{"compound": "KBiZr2O6", "space_group": "P4/mmm", "method": "MACE-MPA-0+D3(BJ) (machine-learned potential)", "volume of the conventional unit cell (Z = 1) [Å³]": 143.7}
{"compound": "BaCuZn2", "space_group": "Cmcm, No. 63", "method": "PBEsol", "volume of the conventional unit cell [Å³]": 351.2, "number of atoms in the cell": 16}